With r2SCAN meta-GGA, we obtain for Al₃Ni (space group C2/m, no. 12) a softest optical mode frequency at q = 0 (negative if unstable) of 111.0 cm-1.
Calculations on W₃TiCN₃ (space group P-6m2, no. 187) with DFT (PBEsol) yield a softest optical mode frequency at q = 0 (negative if unstable) of 169.8 cm-1, a 300 K lattice-scattering resistivity in the basal plane of 17.80 uOhm cm, a phonon resistivity ρph parallel to c at T = 300 K of 12.80 uOhm cm, an e-ph coupling constant of 0.246 and an electron mean free path at 300 K of 11.17 nm.
With MACE-MPA-0 (machine-learned potential), we obtain for Zn₂NaCsP₂ (space group P4mm, no. 99) a softest optical mode frequency at q = 0 (negative if unstable) of 60.52 cm-1.
With r2SCAN meta-GGA, we obtain for SnTl₂Te (space group I-42d, no. 122) a softest optical mode frequency at q = 0 (negative if unstable) of 16.81 cm-1.
Calculations on Cu₃BeO₄ (space group P-43m, no. 215) with SevenNet-0 (machine-learned potential) yield a softest optical mode frequency at q = 0 (negative if unstable) of 90.46 cm-1.
With r2SCAN+D3(BJ), we obtain for HgLiBr₃ (space group C2/m, no. 12) (-0.5% equibiaxial strain in (001)) a softest optical mode frequency at q = 0 (negative if unstable) of 10.88 cm-1.
With DFT (PBEsol), we obtain for V₂ZnO₆ (space group Amm2, no. 38) a softest optical mode frequency at q = 0 (negative if unstable) of 47.46 cm-1, an average ε∞ of 4.115 and an orientationally averaged refractive index in the long-wavelength limit of 2.029.
Calculations on NbTaSSe₃ (space group P3m1, no. 156) with rVV10 yield a softest optical mode frequency at q = 0 (negative if unstable) of 16.72 cm-1.